Computed values

Q: What does r²SCAN+rVV10 give for Rb2TlTaS4 (space group I-4)?
A: The field gradient Vzz (Tl) is 26.1 ×10²¹ V/m², the field gradient's asymmetry (Tl) is 0.00, the field gradient Vzz (Ta) is 5.96 ×10²¹ V/m², the field gradient's asymmetry (Ta) is 0.00, the quadrupole coupling size (Ta) is 457 MHz and the highest NQR line (Ta) is 97.8 MHz.

Q: What does r²SCAN+rVV10 give for C$_{12}$H$_{12}$AgNO$_3$S (space group P2$_1$)?
A: The field gradient Vzz (S) is 1.58 ×10²¹ V/m², the field gradient's asymmetry (S) is 0.83, the quadrupole coupling size (S) is 2.66 MHz and the highest NQR line (S) is 1.48 MHz.

Task: estimate the r²SCAN+rVV10 result for Sn(NH$_2$)$_2$F$_2$ (space group C2/m).
Answer: field gradient Vzz (Sn) 14.2 ×10²¹ V/m², field gradient's asymmetry (Sn) 0.22, field gradient Vzz (N) 2.68 ×10²¹ V/m², field gradient's asymmetry (N) 0.84, quadrupole coupling size (N) 1.32 MHz and highest NQR line (N) 1.27 MHz

Task: estimate the r²SCAN result for KH2AsO4 (space group I-42d).
Answer: field gradient Vzz (K) -0.46 ×10²¹ V/m², field gradient's asymmetry (K) 0.00, quadrupole coupling size (K) 0.674 MHz, highest NQR line (K) 0.337 MHz, field gradient Vzz (H) 0.42 ×10²¹ V/m² and field gradient's asymmetry (H) 0.20

Task: estimate the r²SCAN+rVV10 result for LaYIn$_2$Se$_4$ (space group P2/m).
Answer: field gradient Vzz (La) 3.20 ×10²¹ V/m², field gradient's asymmetry (La) 0.71, quadrupole coupling size (La) 15.9 MHz, highest NQR line (La) 3.23 MHz, field gradient Vzz (Y) 1.15 ×10²¹ V/m² and field gradient's asymmetry (Y) 0.20

Task: estimate the r²SCAN result for Sr$_2$Au$_{15}$In$_2$ (space group R-3m).
Answer: field gradient Vzz (Sr) 3.01 ×10²¹ V/m², field gradient's asymmetry (Sr) 0.00, quadrupole coupling size (Sr) 22.2 MHz, highest NQR line (Sr) 3.70 MHz, field gradient Vzz (In) -9.92 ×10²¹ V/m² and field gradient's asymmetry (In) 0.00

Task: estimate the r²SCAN result for BaCaSi (space group Pnma).
Answer: field gradient Vzz (Ba) 7.79 ×10²¹ V/m², field gradient's asymmetry (Ba) 0.39, quadrupole coupling size (Ba) 44.5 MHz, highest NQR line (Ba) 22.8 MHz, field gradient Vzz (Ca) -0.32 ×10²¹ V/m² and field gradient's asymmetry (Ca) 0.30

Q: What does r²SCAN give for Y$_2$Pt$_3$CuGe$_4$ (space group P-4m2)?
A: The field gradient Vzz (Y) is 3.60 ×10²¹ V/m², the field gradient's asymmetry (Y) is 0.23, the field gradient Vzz (Cu) is 0.13 ×10²¹ V/m², the field gradient's asymmetry (Cu) is 0.00, the quadrupole coupling size (Cu) is 0.676 MHz and the highest NQR line (Cu) is 0.338 MHz.

Q: What does r²SCAN give for Ti$_3$Cu$_4$Sn$_4$ (space group Immm)?
A: The field gradient Vzz (Cu) is -1.15 ×10²¹ V/m², the field gradient's asymmetry (Cu) is 0.12, the quadrupole coupling size (Cu) is 6.13 MHz and the highest NQR line (Cu) is 3.07 MHz.

Task: estimate the r²SCAN result for Na2Ag3Zn (space group R-3m).
Answer: field gradient Vzz (Na) -0.07 ×10²¹ V/m², field gradient's asymmetry (Na) 0.00, quadrupole coupling size (Na) 0.167 MHz, highest NQR line (Na) 0.084 MHz, field gradient Vzz (Ag) -10.3 ×10²¹ V/m² and field gradient's asymmetry (Ag) 0.20

Task: estimate the r²SCAN result for Y$_2$Pd$_4$InSn (space group P-3m1).
Answer: field gradient Vzz (Y) -4.17 ×10²¹ V/m², field gradient's asymmetry (Y) 0.00, field gradient Vzz (In) 18.5 ×10²¹ V/m², field gradient's asymmetry (In) 0.00, quadrupole coupling size (In) 345 MHz and highest NQR line (In) 57.5 MHz

Task: estimate the r²SCAN result for TiTaAlC (space group P6$_3$mc).
Answer: field gradient Vzz (Ti) 2.19 ×10²¹ V/m², field gradient's asymmetry (Ti) 0.00, quadrupole coupling size (Ti) 13.1 MHz, highest NQR line (Ti) 2.80 MHz, field gradient Vzz (Ta) 10.3 ×10²¹ V/m² and field gradient's asymmetry (Ta) 0.00

Q: What does r²SCAN give for PtCu$_2$Au$_6$ (space group C2/m)?
A: The field gradient Vzz (Cu) is 0.87 ×10²¹ V/m², the field gradient's asymmetry (Cu) is 0.22, the quadrupole coupling size (Cu) is 4.64 MHz and the highest NQR line (Cu) is 2.34 MHz.

Task: estimate the r²SCAN result for Li3CeSc2Se6 (space group C2/m).
Answer: field gradient Vzz (Sc) -0.133 ×10²¹ V/m², field gradient's asymmetry (Sc) 0.64, quadrupole coupling size (Sc) 0.710 MHz and highest NQR line (Sc) 0.146 MHz

Q: What does r²SCAN+rVV10 give for Sr$_2$AlSnTe$_5$ (space group Cmc2$_1$)?
A: The field gradient Vzz (Al) is -0.85 ×10²¹ V/m², the field gradient's asymmetry (Al) is 0.83, the quadrupole coupling size (Al) is 3.02 MHz, the highest NQR line (Al) is 0.821 MHz, the field gradient Vzz (Sn) is -3.52 ×10²¹ V/m² and the field gradient's asymmetry (Sn) is 0.66.

Task: estimate the r²SCAN result for NaAuGe (space group Imm2).
Answer: field gradient Vzz (Ge) -2.48 ×10²¹ V/m², field gradient's asymmetry (Ge) 0.29, quadrupole coupling size (Ge) 11.8 MHz and highest NQR line (Ge) 1.95 MHz